Computed values

TaCo2P2 [P-3m1] by MS0 → cell volume 64.16 Å³, number of atoms in the cell 5
Fe5CoPt2 [I4/mmm] by DFT (r2SCAN) → cell volume 208.0 Å³, number of formula units Z 2
Ga2Al4Sb5P [P3m1] by DFT (r2SCAN) → cell volume (12 atoms) 332.8 Å³
Be2SiON2 [P63mc] by DFT (r2SCAN) → cell volume (Z = 6) 284.8 Å³
Re2AlB2 [Cmmm] by r2SCAN+rVV10 → cell volume 105.2 Å³, number of formula units Z 2
KAgO2 [Cmcm] by MACE-MPA-0 (machine-learned potential) → cell volume (16 atoms) 326.6 Å³, volume per atom 20.42 Å³
KCNSe [Pbcm] by vdW-DF → cell volume 393.3 Å³, number of atoms in the cell 16
InGaAlSb3 [P3m1] by DFT (PBE) → cell volume (6 atoms) 193.2 Å³, volume per atom 32.20 Å³
In3Ga3Sb5As [P3m1] by DFT (r2SCAN) → cell volume 371.1 Å³, number of formula units Z 1, volume per atom 30.92 Å³
BAlN2 [P3m1] by DFT (PBEsol) → cell volume (4 atoms) 32.84 Å³, volume per atom 8.211 Å³
GeSi9 [I-4] by DFT (r2SCAN) → cell volume (80 atoms) 1628 Å³
PdNiSi2 [P21] by DFT (PBEsol) → cell volume (8 atoms) 101.1 Å³
Ba4ClF7 [Pm] by mBEEF → cell volume (12 atoms) 255.7 Å³
Cr6FePt5 [Immm] by PET-OMat-S (machine-learned potential) → cell volume (Z = 2) 314.5 Å³, volume per atom 13.11 Å³
Mn4GaC2As [P-6m2] by DFT (PBEsol) → cell volume 85.54 Å³, number of atoms in the cell 8, volume per atom 10.69 Å³
samarium aluminate [Pnma] by DFT (r2SCAN) → cell volume 208.8 Å³, number of formula units Z 4, volume per atom 10.44 Å³
MgPtZn [F-43m] by DFT (r2SCAN) → cell volume 221.0 Å³, number of formula units Z 4
Ge4Te3Se [R3m] by DFT (PBEsol) → cell volume (hexagonal axes) 608.1 Å³, number of formula units Z 3, volume per atom 25.34 Å³
GeSi2As3 [C2/m] by r2SCAN+rVV10 → cell volume 556.1 Å³, number of atoms in the cell 24
MnB2 [P6/mmm] by BEEF-vdW (remark: not the ground state) → cell volume 22.67 Å³, number of atoms in the cell 3, volume per atom 7.556 Å³
NbCr5 [Cmmm] by DFT (r2SCAN) → cell volume 148.6 Å³, number of formula units Z 2
La4PdO7 [C2/m] by MACE-MPA-0+D3(BJ) (machine-learned potential) → cell volume 370.8 Å³, number of atoms in the cell 24, volume per atom 15.45 Å³
LaGa2Al4 [Cmmm] by r2SCAN+SOC → cell volume (Z = 2) 269.3 Å³, volume per atom 19.24 Å³
copper by GFN1-xTB (tight binding) → cell volume 55.92 Å³, number of atoms in the cell 4
Na2Al2Ti3O9 [P-3m1] by DFT (r2SCAN) → cell volume 197.0 Å³, number of formula units Z 1
ZrGaAl2 [I4/mmm] by hybrid DFT (HSE06) → cell volume 139.9 Å³, number of atoms in the cell 8
LaAgZnAs2 [P3m1] by r2SCAN+rVV10 → cell volume 112.4 Å³, number of atoms in the cell 5
antifluorite potassium selenide by vdW-DF2 → cell volume (12 atoms) 473.6 Å³
defect chalcopyrite zinc gallium telluride by DFT (r2SCAN) → cell volume (14 atoms) 431.8 Å³
Ge4Te3I2 [Cm] by optB88-vdW → cell volume 557.8 Å³, number of formula units Z 2
CsBiSb [Fmmm] by r2SCAN+rVV10 → cell volume (24 atoms) 1215 Å³
Cs3C14 [R-3] by r2SCAN+rVV10 → cell volume (hexagonal axes, 51 atoms) 669.1 Å³